DFT results

| compound | space group | functional | energy above hull [meV/atom] | cohesive energy [eV/atom] | states at Fermi level [per eV per atom] | unenhanced Sommerfeld coefficient [mJ/(mol K²)] | density [g/cm³] |
|---|---|---|---|---|---|---|---|
| monoclinic AgRhSr₃ | P2₁/c | r2SCAN | 33 | 2.95 | 0.52 | 6.10 | 4.73 |